Computed values

Compound & Symmetry & Case & Method & Remark & Calculated band gap [eV] & measured \\
\hline
KC$_3$O$_5$N$_4$H & P$\bar{1}$, triclinic & - & HSE06 & - & 3.8 & - \\
Sr$_2$Pd$_4$As$_3$Bi & P$\bar{4}$m2, tetragonal & - & HSE06 & - & 0.0 & - \\
LuZnPO & R$\bar{3}$m, rhombohedral & - & HSE06 & - & 1.8 & - \\
Tm$_3$Ni$_2$Hg$_2$ & Cmmm, orthorhombic & - & r2SCAN+rVV10 & 4f levels left out & 0.0 & - \\
YNbO4 & P-4m2 & - & PBEsol+SOC & - & 1.6 & YNbO4 (C2/c): optical gap = 4.4 eV (luminescence excitation spectrum) \\
Sr$_6$Zn$_2$Bi & Immm, orthorhombic & - & r²SCAN & - & 0.0 & - \\
Sr2CuCrO3S & Pmmn & spins up-up-down-down & PBEsol & - & 0.5 & - \\
BaPd$_3$Te$_2$ & C2/m, monoclinic & - & HSE06 & - & 0.0 & - \\
Ti2NiGe2 & C2/m & - & r²SCAN & - & 0.0 & - \\
Li$_4$ZrTiO$_6$ & C2, monoclinic & - & HSE06 & - & 5.0 & - \\
CsRbH$_2$I$_4$ & I422, tetragonal & - & r2SCAN0+SOC & - & 5.3 & - \\
Sr2PtZn2 & C2/m & - & r²SCAN & - & 0.0 & - \\
BeO (beryllium oxide) & I4/m, tetragonal & - & evGW0@PBEsol & - & 9.5 & BeO (P63mc): band gap = 10.4 eV \\
Nb$_5$C$_2$N$_3$ & P$\bar{6}$m2, hexagonal & - & optB86b-vdW & - & 0.0 & - \\
Ag$_3$InTiSe$_4$ & P$\bar{4}$3m, cubic & - & HSE06 & - & 2.2 & - \\
Au$_5$Ge$_2$As$_3$ & P1, triclinic & - & r2SCAN+rVV10 & - & 0.0 & - \\